Simulation summary

At the r²SCAN+rVV10 level, amorphous As₃S₇ (remark: a learned potential made the glass) shows an electronic dielectric constant of 5.53 and a static dielectric constant of 7.49.